| Compound | Symmetry | Functional | Result |
|---|---|---|---|
| Tl2Co3Br8 | C2/m | HSE06 hybrid DFT | largest sphere-integrated Co moment magnitude 2.68 μB |
| Ga2SiTe | I-42d | r²SCAN+rVV10 | high-frequency edge of the phonon DOS 416 1/cm; highest zone-center longitudinal optical phonon frequency 416 1/cm; phonon band center 187 1/cm; T_D derived from the average phonon frequency 358 K; maximum phonon gap width Δω_max 101 1/cm; zero-point energy (ZPE) 34.7 meV atom⁻¹ |